DFT results

PBEsol predicts that GeSi4C [Cm] has a cell volume (12 atoms) of 203.3 Å³ and a volume per atom of 16.94 Å³.
r2SCAN+rVV10 predicts that C16H18AuCl2NO2 [P-1] has a cell volume of 809.6 Å³ and a number of atoms in the cell of 80.
r2SCAN+rVV10 predicts that (H3O)Br·H2O [P21/c] has a cell volume of 339.2 Å³, a number of formula units Z of 4 and a volume per atom of 10.60 Å³.
r2SCAN+rVV10 predicts that Hg2SiO4 [Fddd] has a cell volume (Z = 8) of 771.7 Å³.